* HNiS2 [Cmcm]: r2SCAN conventional cell volume (Z = 4) 223.8 Å³
* PdSn [Pnma]: HSE06 conventional cell volume (Z = 4) 154.1 Å³
* FeCo4La3Sr2O15 [R3m]: r²SCAN+U conventional cell volume (hexagonal axes) 847.5 Å³, number of formula units Z 3, volume per atom 11.30 Å³
* indium(I) chloride (InCl) [Fm-3m]: PBEsol conventional cell volume (8 atoms) 246.6 Å³